SevenNet-l3i5 (machine-learned potential) predicts that PuRh₃ in No. 221 has a unit cell volume (4 atoms) of 64.13 Å³.
HSE06 gives Zr₂RhCo in No. 63 a cell volume V of 272.8 Å³, a number of formula units Z of 4 and a volume per atom of 17.05 Å³.
PBEsol gives K₂OsO₂Cl₄ in No. 139 a conventional cell volume (Z = 2) of 420.5 Å³.
r2SCAN+rVV10 gives NaSn₂As₂ in No. 166 a unit cell volume (hexagonal axes) of 381.5 Å³ and a number of atoms in the cell of 15.
PBEsol predicts that SrPO₃ in No. 139 has a volume of the unit cell (20 atoms) of 215.9 Å³.
PBEsol gives LaCuGa₂Al in No. 44 a conventional cell volume of 186.9 Å³ and a number of atoms in the cell of 10.
SevenNet-0 (machine-learned potential) gives CuO in No. 131 a unit-cell volume of 44.43 Å³ and a number of formula units Z of 2.
r2SCAN+rVV10 gives La₃ThPSe₅ in No. 31 a cell volume (Z = 2) of 545.0 Å³.
MACE-MPA-0 (machine-learned potential) predicts that CdLa₂PbO₆ in No. 146 has a unit cell volume (hexagonal axes) of 477.1 Å³ and a number of atoms in the cell of 30.
PBEsol gives LaMnPt in Pnma a volume of the unit cell (Z = 4) of 250.8 Å³.
r2SCAN gives Hf₄AlC₂Te in No. 187 a volume of the conventional unit cell (8 atoms) of 136.4 Å³ and a volume per atom of 17.05 Å³.
r2SCAN predicts that YAuZn4 in P-6m2 has a unit cell volume of 103.6 Å³, a number of formula units Z of 1 and a volume per atom of 17.27 Å³.
r2SCAN gives Ca₃Zn₂O₅ in No. 55 a unit cell volume of 263.6 Å³ and a number of formula units Z of 2.
r2SCAN+rVV10 gives CoAgAs in No. 11 a conventional cell volume (72 atoms) of 1067 Å³.
r2SCAN predicts that Cs2AgScF6 in Fm-3m has a volume of the unit cell (40 atoms) of 722.4 Å³ and a volume per atom of 18.06 Å³.
r2SCAN predicts that Tl₂TeCl₄I₂ in No. 87 has a volume of the conventional unit cell of 606.8 Å³, a number of atoms in the cell of 18 and a volume per atom of 33.71 Å³.
r2SCAN gives CuSc₃SiS₇ in No. 173 a unit-cell volume of 439.2 Å³ and a number of atoms in the cell of 24.
PET-OMAD-S (machine-learned potential) predicts that orthorhombic InS has a volume of the unit cell of 184.5 Å³ and a number of formula units Z of 4.
r2SCAN gives Zn₄P₂ClI in No. 166 a conventional cell volume (hexagonal axes) of 469.9 Å³, a number of formula units Z of 3 and a volume per atom of 19.58 Å³.
r2SCAN+rVV10 gives CsAmCl₃ in No. 127 a conventional cell volume (Z = 2) of 340.2 Å³ and a volume per atom of 34.02 Å³.
MACE-MPA-0+D3(BJ) (machine-learned potential) predicts that LuS₂ in No. 12 has a volume of the unit cell of 253.6 Å³ and a number of formula units Z of 4.
PBEsol gives TiNbAs in No. 129 a unit cell volume of 96.19 Å³, a number of formula units Z of 2 and a volume per atom of 16.03 Å³.
r2SCAN gives La₃Mg₂Pd₄ in No. 12 a conventional cell volume of 423.2 Å³, a number of formula units Z of 2 and a volume per atom of 23.51 Å³.
r2SCAN gives HfTaW2C4 in P-1 a unit cell volume of 88.39 Å³, a number of atoms in the cell of 8 and a volume per atom of 11.05 Å³.
PBE gives VCo₂NiSi₂ in No. 31 a unit-cell volume (Z = 2) of 140.2 Å³.
PET-MAD-S 1.6 (machine-learned potential) gives InGa₂P₃ in No. 36 a volume of the unit cell of 526.8 Å³ and a number of formula units Z of 4.
r2SCAN predicts that RbZnRhF6 in Imma has a conventional cell volume of 555.5 Å³ and a number of atoms in the cell of 36.
r2SCAN gives Y₃RhPd₂ in No. 123 a conventional cell volume of 125.5 Å³ and a number of formula units Z of 1.
MACE-MPA-0 (machine-learned potential) predicts that FePbGe in No. 132 has a conventional cell volume (Z = 4) of 223.4 Å³.
r2SCAN+rVV10 gives La₃Mg₃Ru₂ in No. 12 a unit cell volume of 406.4 Å³ and a number of formula units Z of 2.
SevenNet-l3i5 (machine-learned potential) gives Rb2Ge2Cl3Br3 in P-4m2 a cell volume of 321.2 Å³ and a number of formula units Z of 1.
r2SCAN+U predicts that Cr₂F₉ in No. 1 has a cell volume of 136.4 Å³ and a number of atoms in the cell of 11.